DFT results

| compound | space group | system | theory | result |
|---|---|---|---|---|
| LaTe | #194 | - | r2SCAN+rVV10 | Fermi-level DOS including spin-orbit effects 0.24 per eV per atom |
| Cu3Pd3Se8 | R-3m | - | DFT (r2SCAN) | bulk resistivity times mean free path along the axis where the product is largest 23.6 ×10⁻¹⁶ Ω m² |
| ScPrTl2Te4 | #10 | - | r2SCAN+rVV10 shifted to the HSE06 gap | n_b(589 nm) 3.89; principal index of refraction at λ = 589 nm with vibration direction 8° from c 3.93; refractive index (589 nm, nearly ⊥ bc plane) 4.03 |
| FeWV4 | #123 | - | DFT (r2SCAN) | interband part of Im ε(ω) at a photon energy of 3 eV 23; interband part of Im ε(ω) at a photon energy of 5 eV 12 |
| Ba5PtAu2O | Cmc21 | - | DFT (r2SCAN) | average Bader volume of Ba 31.8 Å³; average Bader volume of Pt 41.8 Å³; average Bader volume of Au 46.7 Å³; average Bader volume of O 18.6 Å³ |
| chalcopyrite CuGaSe2 | I-42d | at 300 K | DFT (r2SCAN) | cubic force at classical thermal amplitudes (% of harmonic) 21; four-phonon scattering as a percentage of all scattering of heat-carrying phonons 15; coherence contribution to lattice thermal conductivity in percent 2 |
| PdRhSb | #129 | - | DFT (r2SCAN) | Re(ε) at 633 nm -3.7; imaginary part of the dielectric function at 633 nm 26 |
| Mo4Mn2Al3C3 | C2/c | - | DFT (r2SCAN) | magnetisation μ_0M 0.40 T; spin polarization ratio at the Fermi level -5 % |
| Fe4VZr | #216 | - | DFT (r2SCAN) | Re(ε) at 633 nm -2.9; imaginary part of the dielectric function at 633 nm 28 |
| SnZnCa | #62 | - | DFT (r2SCAN) | bulk resistivity times mean free path along the axis where the product is largest 65.1 ×10⁻¹⁶ Ω m² |
| AlGa2InP4 | #115 | (001) biaxial strain, ε = +1% | optB86b-vdW | atomic volume 22 Å³/atom |
| RuTiBa2O6 | #139 | V_Ba^{0} center, 30-atom host supercell | hybrid DFT (HSE06) | cell spin magnetic moment 8 μB; largest atomic spin magnetic moment 1.647 μB |
| RhBaSi2 | #63 | - | DFT (r2SCAN) | Ba 5d contribution to N(E_F) in states per eV per Ba atom 0.31; Rh 4d contribution to N(E_F) in states per eV per Rh atom 0.36; Si 3p contribution to N(E_F) in states per eV per Si atom 0.30 |
| Ga7Zn3Co2 | #15 | - | DFT (r2SCAN) | average Bader volume of Co 12.9 Å³; average Bader volume of Zn 15.4 Å³; average Bader volume of Ga 16.9 Å³ |
| La4SiSe2S | #10 | - | r2SCAN+rVV10 | average Bader volume of La 23.4 Å³; average Bader volume of Si 34.7 Å³; average Bader volume of Se 33.5 Å³; average Bader volume of S 29.6 Å³ |
| BaCO3·H2O | #40 | - | hybrid DFT (HSE06) | calculated minimum direct band gap 6.53 eV |